Calculated properties

Crystal; Space group; System; Functional; Remark; Result
CaTiO3; P4/mbm; -; mBJ; -; median energy of the optical transitions 6.849 eV
Ti(IO3)4 (titanium(IV) iodate); #2; mobile electrons; r²SCAN+SOC; -; "highest power factor over relaxation time (300 K) 6.0 ×10¹⁰ W/(m K² s); highest power factor over relaxation time (600 K) 15 ×10¹⁰ W/(m K² s); highest power factor over relaxation time (900 K) 19 ×10¹⁰ W/(m K² s)"
ordered Mg0.5Hg0.5Te; #115; -; HSE06+SOC; -; "undoped conductivity over relaxation time (a, 600 K) 5.6e-05 ×10¹⁸ per Ω m s; undoped conductivity over relaxation time (a, 900 K) 0.0042 ×10¹⁸ per Ω m s; undoped conductivity over relaxation time (c, 600 K) 4.5e-05 ×10¹⁸ per Ω m s; undoped conductivity over relaxation time (c, 900 K) 0.0034 ×10¹⁸ per Ω m s"
Sr5Pd2Sn; #69; -; DFT-HSE06; -; density of states within about 0.4 eV of the Fermi level 0.488 states/eV per atom
Zr4NiPd; P4/mcc; -; DFT-r2SCAN; -; "absorption of a small sphere in water (400 to 700 nm) 16 μm²/μm³; absorption of a small sphere in water (700 to 1350 nm) 3.9 μm²/μm³"
ordered Zr0.25Ti0.75N; #221; -; DFT-r2SCAN; -; formation energy -1.91 eV per atom
ScAs/F-terminated diamond(111); -; -; DFT-r2SCAN; -; interface energy -4.59 J/m²
Sm2Zn(SO4)2(TeO3)2; P-1; -; DFT-r2SCAN; -; "bulk over shear modulus 1.79; longitudinal sound speed 4.00 km/s; transverse sound speed 2.26 km/s; mean sound speed 2.52 km/s; Debye temperature 310 K; minimum lattice thermal conductivity 0.81 W/(m K)"
CaY2Cu3; P4/mmm; -; DFT-r2SCAN; -; "colour CIELAB (L*) 70; colour CIELAB (a*) 2; colour CIELAB (b*) 13; colour CIELAB (C*) 13"
MnAl2Se3S; #1; absolute temperature 300 K; DFT-r2SCAN; -; "median free path (heat carriers) 110 nm; median speed (heat carriers) 2.5 km/s; median lifetime (heat carriers) 41 ps"
c-silicon; -; substitutional Al impurity complexed with interstitial Fe; DFT-HSE06; -; "transition level above valence band (+1/0) 0.17 eV; transition level below conduction band (+1/0) 0.98 eV"
TiRhZn6; #187; -; DFT-r2SCAN; -; "interband ε2 (3 eV) 27; interband ε2 (5 eV) 13"
Ti4InAlC2; P-6m2; -; DFT-r2SCAN; -; mean interband ε2 from 800 to 2500 nm 24
KTlIn2Cl4; P2/m; on the lattice of RbTlIn2Cl4; DFT-r2SCAN; -; "lowest optical phonon at the zone centre (negative if imaginary) -47.15 cm⁻¹; mean electronic relative permittivity 3.777; long-wavelength refractive index (mean over directions) 1.944"
MgNiIn; #62; -; DFT-r2SCAN; -; "field gradient Vzz (Mg) 2.47 ×10²¹ V/m²; field gradient's asymmetry (Mg) 0.69; quadrupole coupling size (Mg) 11.9 MHz; highest NQR line (Mg) 3.32 MHz; field gradient Vzz (Ni) 2.04 ×10²¹ V/m²; field gradient's asymmetry (Ni) 0.55"
SrPdAgGa2; #119; -; DFT-r2SCAN; -; resistivity times mean free path along worst axis 15.9 ×10⁻¹⁶ Ω m²
SrFeP; P4/nmm; -; r²SCAN+rVV10; -; largest spin moment within a sphere 2.36 μB
In6IBr5; #12; -; r²SCAN+rVV10; -; "energy above hull 63 meV/atom; cohesive energy 2.70 eV/atom; density 4.96 g/cm³; formation energy with spin-orbit coupling -0.631 eV/atom"
ordered YSn0.5Ge0.5; #12; (4,4) superlattice; DFT-PBEsol; -; volume 24.3 Å³ per atom
Ba2NbWN5; #36; -; DFT-r2SCAN; -; "energy above hull 32 meV/atom; cohesive energy 5.75 eV/atom; density 6.81 g/cm³; formation energy with spin-orbit coupling -1.026 eV/atom"
Ti6CN5; #12; -; DFT-r2SCAN; -; "plasma energy 5.4 eV; root mean square Fermi speed 0.56 ×10⁶ m/s; coupling weighted logarithmic mean phonon energy 38 meV; coupling weighted root mean square phonon energy 46 meV; lambda times mean square phonon energy 1100 meV²; phonon energy below which half of lambda lies 36 meV"
Na2Cu(CO3)2·3H2O; P21/c; -; r²SCAN+U+rVV10; -; "electrons per atom (filled shells, Cu 3d) 9.2; band centre from the valence band top (filled shells, Cu 3d) -3.12 eV; electrons per atom (filled shells, H 1s) 0.4; band centre from the valence band top (filled shells, H 1s) -7.36 eV; electrons per atom (filled shells, C 2p) 1.4; band centre from the valence band top (filled shells, C 2p) -6.30 eV"
Y4IrZn3; P4/mmm; -; DFT-r2SCAN; metallic, and in good metals electrons carry most of the heat; "bulk over shear modulus 1.99; longitudinal sound speed 4.29 km/s; transverse sound speed 2.35 km/s; mean sound speed 2.62 km/s; Debye temperature 279 K; minimum lattice thermal conductivity 0.64 W/(m K)"
Sr2ZnGeN; #11; -; DFT-r2SCAN; -; "states at the Fermi level per eV per atom of its element (Sr 4d) 0.21; states at the Fermi level per eV per atom of its element (Zn 3d) 0.033; states at the Fermi level per eV per atom of its element (Ge 4s) 0.017; states at the Fermi level per eV per atom of its element (Ge 4p) 1.15; states at the Fermi level per eV per atom of its element (N 2p) 0.21"
Na2B2S5; #62; -; DFT-r2SCAN; -; "energy above hull 0.0 meV/atom; cohesive energy 4.08 eV/atom; density 1.95 g/cm³"
ordered Cs0.6Rb0.4Br; #12; -; r²SCAN+SOC; -; "valence spin splitting 0.00 meV; valence spin splitting coefficient α 0.00 eV Å; conduction spin splitting 0.00 meV; conduction spin splitting coefficient α 0.00 eV Å"
LaMg2H7; #92; (102)-oriented surface; DFT-r2SCAN; -; surface energy 0.64 J/m²
film of rhombohedral BaSnF6(10-10) on cubic BeSe(100); -; -; r²SCAN+rVV10 with HSE06 band edges; -; "valence offset (film less substrate) -5.83 eV; conduction offset (film less substrate) -1.41 eV"
MgRhIrO6; P-31c; -; DFT-r2SCAN; -; magnetic moment 0.29 μB per atom
ZnSc2GeO6; #146; -; DFT-r2SCAN; -; static dielectric constant 18.1
Mg6Pd5Sn; Immm; (010) surface, 10.0 Å film; DFT-r2SCAN; -; work function 3.33 eV
tetragonal BaO2(110) on top of monoclinic HfO2(10-1); -; -; r²SCAN+rVV10; -; "work of separation 1.23 J/m²; shortest distance across 2.12 Å; interface dipole -1.72 eV"